Simulation summary

With r2SCAN, we obtain for CuPdTe2 in C2/m a states at the Fermi level of 0.45 per eV per atom. With r2SCAN, we obtain for LaMg2Ag in Cmcm a states at the Fermi level of 0.58 per eV per atom. With r2SCAN+rVV10, we obtain for Tl3Sc2PaS6 in C2/m a states at the Fermi level of 0.36 per eV per atom. With r2SCAN+rVV10, we obtain for Y8SbP3Te4 in R-3m a states at the Fermi level of 0.35 per eV per atom. Calculations on Cu2ScS3 in C2/m with r2SCAN yield a states at the Fermi level of 0.58 per eV per atom. Calculations on Zr2MnFe in Fm-3m with r2SCAN yield a states at the Fermi level of 1.08 per eV per atom. With r2SCAN, we obtain for Zr6IrAs2 in P-62m a states at the Fermi level of 0.78 per eV per atom. Calculations on AgAuZn in Imm2 with r2SCAN yield a states at the Fermi level of 0.25 per eV per atom.